| Compound | Space group | Functional | Result |
|---|---|---|---|
| AlMn<sub>5</sub> | Cmmm, orthorhombic | r2SCAN meta-GGA | Drude plasma energy ħΩ_p 3.70 eV; rms electron group velocity at E<sub>F</sub> 3.42 ×10⁵ m/s; ρ<sub>0</sub> × λ 13.3 ×10⁻¹⁶ Ω m²; minimum plasma energy ħω_p 3.48 eV; plasma frequency along the direction where it is highest 3.83 eV; product of bulk resistivity and mean free path (ρ<sub>0λ</sub>) along the optimal axis 12.4 ×10⁻¹⁶ Ω m² |
| Cu2InSe2S | Cc | r2SCAN meta-GGA | Drude plasma energy ħΩ_p 2.60 eV; rms electron group velocity at E<sub>F</sub> 3.44 ×10⁵ m/s; ρ<sub>0</sub> × λ 26.9 ×10⁻¹⁶ Ω m²; minimum plasma energy ħω_p 2.20 eV; plasma frequency along the direction where it is highest 3.05 eV; product of bulk resistivity and mean free path (ρ<sub>0λ</sub>) along the optimal axis 19.9 ×10⁻¹⁶ Ω m² |
| Mo<sub>3</sub>W<sub>4</sub>V | Immm, orthorhombic | r2SCAN meta-GGA | Drude plasma energy ħΩ_p 6.78 eV; rms electron group velocity at E<sub>F</sub> 8.29 ×10⁵ m/s; ρ<sub>0</sub> × λ 9.74 ×10⁻¹⁶ Ω m²; minimum plasma energy ħω_p 6.56 eV; plasma frequency along the direction where it is highest 6.91 eV; product of bulk resistivity and mean free path (ρ<sub>0λ</sub>) along the optimal axis 9.45 ×10⁻¹⁶ Ω m² |
| FeCaSrBaO<sub>6</sub> | F-43m, cubic | r²SCAN+U | Drude plasma energy ħΩ_p 1.65 eV; rms electron group velocity at E<sub>F</sub> 1.87 ×10⁵ m/s; ρ<sub>0</sub> × λ 35.7 ×10⁻¹⁶ Ω m²; spin polarization P of the electric current -100 % |
| Fe2Ni9Au | P4/mmm | r2SCAN meta-GGA | Drude plasma energy ħΩ_p 5.91 eV; rms electron group velocity at E<sub>F</sub> 4.87 ×10⁵ m/s; ρ<sub>0</sub> × λ 9.50 ×10⁻¹⁶ Ω m²; minimum plasma energy ħω_p 5.83 eV; plasma frequency along the direction where it is highest 5.94 eV; product of bulk resistivity and mean free path (ρ<sub>0λ</sub>) along the optimal axis 8.63 ×10⁻¹⁶ Ω m² |
| VFe14Si | Cmmm | r2SCAN meta-GGA | Drude plasma energy ħΩ_p 3.66 eV; rms electron group velocity at E<sub>F</sub> 3.32 ×10⁵ m/s; ρ<sub>0</sub> × λ 14.6 ×10⁻¹⁶ Ω m²; minimum plasma energy ħω_p 3.48 eV; plasma frequency along the direction where it is highest 3.80 eV; product of bulk resistivity and mean free path (ρ<sub>0λ</sub>) along the optimal axis 14.1 ×10⁻¹⁶ Ω m² |
| Pd<sub>3</sub>IrV<sub>2</sub> | Pmm2, orthorhombic | r2SCAN meta-GGA | Drude plasma energy ħΩ_p 2.83 eV; rms electron group velocity at E<sub>F</sub> 2.48 ×10⁵ m/s; ρ<sub>0</sub> × λ 18.5 ×10⁻¹⁶ Ω m²; minimum plasma energy ħω_p 2.32 eV; plasma frequency along the direction where it is highest 3.59 eV; product of bulk resistivity and mean free path (ρ<sub>0λ</sub>) along the optimal axis 13.3 ×10⁻¹⁶ Ω m² |
| Al<sub>3</sub>Fe<sub>14</sub>Dy<sub>2</sub> | R-3m, rhombohedral | r2SCAN meta-GGA | Drude plasma energy ħΩ_p 2.90 eV; rms electron group velocity at E<sub>F</sub> 2.26 ×10⁵ m/s; ρ<sub>0</sub> × λ 20.3 ×10⁻¹⁶ Ω m²; minimum plasma energy ħω_p 2.85 eV; plasma frequency along the direction where it is highest 2.98 eV; product of bulk resistivity and mean free path (ρ<sub>0λ</sub>) along the optimal axis 20.1 ×10⁻¹⁶ Ω m² |
| Cu<sub>4</sub>Zr<sub>2</sub>HfSi<sub>4</sub> | Immm, orthorhombic | r2SCAN meta-GGA | Drude plasma energy ħΩ_p 3.43 eV; rms electron group velocity at E<sub>F</sub> 3.90 ×10⁵ m/s; ρ<sub>0</sub> × λ 18.5 ×10⁻¹⁶ Ω m²; minimum plasma energy ħω_p 3.01 eV; plasma frequency along the direction where it is highest 4.00 eV; product of bulk resistivity and mean free path (ρ<sub>0λ</sub>) along the optimal axis 13.7 ×10⁻¹⁶ Ω m² |
| orthorhombic PdI₂Br | Pmmn, #59 | r²SCAN+rVV10 | Drude plasma energy ħΩ_p 3.24 eV; rms electron group velocity at E<sub>F</sub> 3.97 ×10⁵ m/s; ρ<sub>0</sub> × λ 22.0 ×10⁻¹⁶ Ω m²; minimum plasma energy ħω_p 1.41 eV; plasma frequency along the direction where it is highest 4.80 eV; product of bulk resistivity and mean free path (ρ<sub>0λ</sub>) along the optimal axis 13.2 ×10⁻¹⁶ Ω m² |
| Cu<sub>3</sub>Rh<sub>2</sub>Sr | Cmcm, orthorhombic | r2SCAN meta-GGA | Drude plasma energy ħΩ_p 3.02 eV; rms electron group velocity at E<sub>F</sub> 3.55 ×10⁵ m/s; ρ<sub>0</sub> × λ 21.8 ×10⁻¹⁶ Ω m²; minimum plasma energy ħω_p 1.17 eV; plasma frequency along the direction where it is highest 4.44 eV; product of bulk resistivity and mean free path (ρ<sub>0λ</sub>) along the optimal axis 11.3 ×10⁻¹⁶ Ω m² |
| SnNi<sub>2</sub>Y | Fm-3m, cubic | r2SCAN meta-GGA | Drude plasma energy ħΩ_p 3.99 eV; rms electron group velocity at E<sub>F</sub> 3.78 ×10⁵ m/s; ρ<sub>0</sub> × λ 12.2 ×10⁻¹⁶ Ω m² |
| RuNb<sub>2</sub>Ta | P4/mmm, tetragonal | r2SCAN meta-GGA | Drude plasma energy ħΩ_p 5.72 eV; rms electron group velocity at E<sub>F</sub> 6.83 ×10⁵ m/s; ρ<sub>0</sub> × λ 10.8 ×10⁻¹⁶ Ω m²; minimum plasma energy ħω_p 5.49 eV; plasma frequency along the direction where it is highest 5.83 eV; product of bulk resistivity and mean free path (ρ<sub>0λ</sub>) along the optimal axis 10.3 ×10⁻¹⁶ Ω m² |
| Ga<sub>2</sub>CuLa | Cmcm, orthorhombic | r2SCAN meta-GGA | Drude plasma energy ħΩ_p 2.98 eV; rms electron group velocity at E<sub>F</sub> 4.53 ×10⁵ m/s; ρ<sub>0</sub> × λ 28.5 ×10⁻¹⁶ Ω m²; minimum plasma energy ħω_p 2.70 eV; plasma frequency along the direction where it is highest 3.24 eV; product of bulk resistivity and mean free path (ρ<sub>0λ</sub>) along the optimal axis 26.2 ×10⁻¹⁶ Ω m² |
| GaIn<sub>2</sub>Ag<sub>8</sub> | C2/m, monoclinic | r2SCAN meta-GGA | Drude plasma energy ħΩ_p 7.04 eV; rms electron group velocity at E<sub>F</sub> 11.1 ×10⁵ m/s; ρ<sub>0</sub> × λ 11.5 ×10⁻¹⁶ Ω m²; minimum plasma energy ħω_p 6.79 eV; plasma frequency along the direction where it is highest 7.33 eV; product of bulk resistivity and mean free path (ρ<sub>0λ</sub>) along the optimal axis 10.8 ×10⁻¹⁶ Ω m² |
| Np<sub>2</sub>U<sub>3</sub>P<sub>2</sub> | C2/m, monoclinic | r2SCAN meta-GGA | Drude plasma energy ħΩ_p 0.90 eV; rms electron group velocity at E<sub>F</sub> 0.95 ×10⁵ m/s; ρ<sub>0</sub> × λ 62.5 ×10⁻¹⁶ Ω m²; minimum plasma energy ħω_p 0.73 eV; plasma frequency along the direction where it is highest 1.13 eV; product of bulk resistivity and mean free path (ρ<sub>0λ</sub>) along the optimal axis 43.1 ×10⁻¹⁶ Ω m² |